Simulation summary

## Ag3MgAu6Al2O6 in Cm
r2SCAN results
unit cell volume: 483.5 Å³
number of atoms in the cell: 36

## Y2ScGe2 in P4/mbm
SevenNet-0 (machine-learned potential) results
unit cell volume (Z = 2): 232.8 Å³

## Y2PtZn in P4/mmm
r2SCAN results
unit cell volume (Z = 1): 87.51 Å³

## CaSnF6 in Fm-3m
HSE06 results
unit cell volume: 606.2 Å³
number of formula units Z: 4

## CdScPS in R3m
r2SCAN results
unit cell volume (hexagonal axes): 308.3 Å³
number of formula units Z: 3
volume per atom: 25.69 Å³

## Cu(NO3)2 (copper(II) nitrate) in R-3
r2SCAN+U+rVV10 results
unit cell volume (hexagonal axes, Z = 9): 1062 Å³
volume per atom: 13.11 Å³

## Ba2GaSe3 in P21/m
r2SCAN results
unit cell volume (Z = 12): 2592 Å³
volume per atom: 36.00 Å³

## Ru2IrB2 in P4/mbm
r2SCAN results
unit cell volume: 106.4 Å³
number of atoms in the cell: 10